{"formula": "LiCa2Ga", "sg": "Fm-3m", "case": "element: Li", "xc": "DFT-r2SCAN", "mean voltage of taking out all its Li [V]": 0.39, "energy above rivals once emptied of Li [meV per atom]": 122}